Computed values

TiW₅ (C2/m, monoclinic) / PET-OMAD-S (machine-learned potential) / bulk modulus K: 254 GPa